[MACE-MPA-0+D3(BJ) (machine-learned potential)] pyrite-type CdS2 (space group Pa-3): unit cell volume = 251.6 Å³, number of formula units Z = 4, volume per atom = 20.97 Å³
[r²SCAN+rVV10] Mn9Lu7Te32 (space group P4mm): unit cell volume = 1437 Å³, number of formula units Z = 1
[HSE] Ta7Cu3O19 (space group P63/m): unit cell volume = 678.6 Å³, number of formula units Z = 2
[PET-MAD-S 1.6 (machine-learned potential)] Ti3VSi4 (space group Pm): volume of the conventional unit cell (Z = 1) = 114.4 Å³
[PET-OMat-S (machine-learned potential)] AuGaSe2 (space group I-42d): unit-cell volume (Z = 4) = 408.9 Å³
[MS2] SnGa4S7 (space group Pc): unit cell volume (24 atoms) = 563.8 Å³, volume per atom = 23.49 Å³
[HSE] Fe2Ga(AsO4)3 (space group C2): unit-cell volume = 543.2 Å³, number of formula units Z = 2
[r²SCAN] Zn2Zr4N (space group Fd-3m): unit cell volume = 1926 Å³, number of formula units Z = 16
[GGA-PBEsol] MgCdS2 (space group P3m1): unit cell volume (4 atoms) = 94.69 Å³
[PET-MAD-S 1.6 (machine-learned potential)] Co7Ti4Ge6 (space group Im-3m): cell volume V = 437.0 Å³, number of atoms in the cell = 34
[PET-OMAD-S (machine-learned potential)] AuPb2I7 (space group P-1): cell volume V = 379.9 Å³, number of formula units Z = 1
[SevenNet-0 (machine-learned potential)] GeSnO3 (space group Amm2): cell volume V (Z = 2) = 140.5 Å³
[r²SCAN-L] cubic ZrC: conventional cell volume = 104.3 Å³, number of formula units Z = 4
[mBEEF] Al2LiNaTe4 (space group I-4): conventional cell volume (16 atoms) = 516.0 Å³
[PET-OMAD-S (machine-learned potential)] Zn2CaNSb (space group Pmmm): cell volume (Z = 1) = 86.92 Å³
[PET-MAD-S 1.6+D3(BJ) (machine-learned potential)] tetragonal TiPbO3 (space group P4mm): volume of the conventional unit cell = 62.87 Å³, number of formula units Z = 1
[PET-OMat-S (machine-learned potential)] In2Pt4YCa (space group P-6m2): cell volume (8 atoms) = 166.9 Å³, volume per atom = 20.86 Å³
[SCAN] lacunar spinel V4GaSe8 (space group F-43m): volume of the unit cell (Z = 4) = 1054 Å³
[HSE] VFe2Se3 (space group P21/c): cell volume V = 573.8 Å³, number of atoms in the cell = 24
[rev-vdW-DF2] EuGe2-type CaSi2: conventional cell volume = 63.54 Å³, number of atoms in the cell = 3, volume per atom = 21.18 Å³
[MS1] β-HgS (space group F-43m): unit cell volume = 210.0 Å³, number of atoms in the cell = 8
[optB88-vdW] AlCu2LaMg (space group I-4m2): conventional cell volume (10 atoms) = 199.1 Å³
[GGA-PBE] AlLi5Se4 (space group P21/m): volume of the unit cell = 392.8 Å³, number of atoms in the cell = 20
[PET-MAD-S 1.6 (machine-learned potential)] K2CaCdBi2 (space group P-4m2): volume of the conventional unit cell = 218.8 Å³, number of atoms in the cell = 6, volume per atom = 36.47 Å³
[r²SCAN] PdEuSb (space group Pnma): unit-cell volume = 285.2 Å³, number of formula units Z = 4
[LDA] ZnMg2CdS4 (space group P3m1): volume of the unit cell = 171.7 Å³, number of atoms in the cell = 8, volume per atom = 21.46 Å³
[SevenNet-0 (machine-learned potential)] KCuNb2O6 (space group R32): unit-cell volume (hexagonal axes) = 371.6 Å³, number of atoms in the cell = 30
[rVV10] CsCl-type NpAs (space group Pm-3m): cell volume (2 atoms) = 44.72 Å³
[optB86b-vdW] Sn2Ir5 (space group P4/mmm): cell volume V (7 atoms) = 120.4 Å³, volume per atom = 17.20 Å³
[r²SCAN] SnCoGe (space group Cmce): volume of the unit cell = 396.7 Å³, number of atoms in the cell = 24
[GGA-PBE] GeSb2Te4 (space group I-4m2): cell volume = 451.1 Å³, number of formula units Z = 2
[r²SCAN] In2MgSrO5 (space group C2/m): unit cell volume (144 atoms) = 1810 Å³